Simulation summary

With r²SCAN+U+rVV10, we obtain for Cs2GaTiCl6 (Immm) a V_zz(Cs) of -0.74 ×10²¹ V/m², an electric field gradient asymmetry η at the cesium nucleus of 0.47, a magnitude of e²qQ/h at the Cs site of 0.062 MHz, a maximum cesium nuclear quadrupole resonance (NQR) frequency of 0.013 MHz, a V_zz(Ga) of -0.37 ×10²¹ V/m² and an electric field gradient asymmetry η at the gallium nucleus of 0.15.

With r²SCAN+rVV10, we obtain for KNaTlI3 (P21/m) a V_zz(K) of -0.80 ×10²¹ V/m², an electric field gradient asymmetry η at the potassium nucleus of 0.09, a magnitude of e²qQ/h at the K site of 1.17 MHz, a maximum potassium nuclear quadrupole resonance (NQR) frequency of 0.584 MHz, a V_zz(Na) of 0.154 ×10²¹ V/m² and an electric field gradient asymmetry η at the sodium nucleus of 0.50.

With r²SCAN+rVV10, we obtain for RbCdSbS3 (P21/m) a V_zz(Sb) of -23.9 ×10²¹ V/m², an electric field gradient asymmetry η at the antimony nucleus of 0.05, a magnitude of e²qQ/h at the Sb site of 314 MHz and a maximum antimony nuclear quadrupole resonance (NQR) frequency of 94.1 MHz.

Calculations on CaCu2Ga2 (I4/mmm) with DFT (r2SCAN) yield a V_zz(Ca) of -0.20 ×10²¹ V/m², an electric field gradient asymmetry η at the calcium nucleus of 0.00, a magnitude of e²qQ/h at the Ca site of 0.196 MHz, a maximum calcium nuclear quadrupole resonance (NQR) frequency of 0.042 MHz, a V_zz(Cu) of 1.04 ×10²¹ V/m² and an electric field gradient asymmetry η at the copper nucleus of 0.00.